Formula  Space group  Method  Elastic constant C11 [GPa]  Elastic constant C12 [GPa]  Elastic constant C13 [GPa]  Elastic constant C22 [GPa]  Elastic constant C23 [GPa]  Elastic constant C33 [GPa]
monoclinic Hg3SeO10Te2  P21  r2SCAN+rVV10  73.9  44.5  54.9  85.4  67.0  106